Simulation summary

Task: estimate the isotropic Eliashberg theory in r²SCAN result for Al₂Ag₃Rb [Cmcm, orthorhombic].
Answer: superconducting temperature by isotropic Eliashberg theory 0.0 K

Task: estimate the isotropic Eliashberg theory in PBEsol result for Zr₃YN₄ [Pm-3m, cubic].
Answer: superconducting temperature by isotropic Eliashberg theory 5.1 K

Task: estimate the Eliashberg theory (on r²SCAN's linear response, with PBEsol's spin-orbit correction) result for Ge₂Te₃ [R-3m, rhombohedral] (spin-orbit: if heavy).
Answer: superconducting temperature by isotropic Eliashberg theory 5.2 K, superconducting temperature by anisotropic Eliashberg theory in r2SCAN, with any correction for spin-orbit coupling 5.4 K, electron-phonon coupling λ 1.03, logarithmic mean energy of the phonons that couple in r2SCAN, with any correction for spin-orbit coupling 7.2 meV, Sommerfeld coefficient γ in r2SCAN, with any correction for spin-orbit coupling 14.55 mJ/(mol K²) and London penetration depth without defects in r2SCAN, with any correction for spin-orbit coupling 72 nm